Simulation summary

AlGa<sub>3</sub>Sb<sub>4</sub> [Amm2]; HISS; unit cell volume 456.1 Å³; number of formula units Z 2